Simulation summary

formula, symmetry, functional, remark, magnetic moment per formula unit [μB]
CoPtGa₂O₆, #58, r²SCAN+U, the magnetic order is undecided, 0.00